r²SCAN predicts that Ni₄SrP₂ (space group Cmmm) has a ΔEf of -0.6 eV/atom.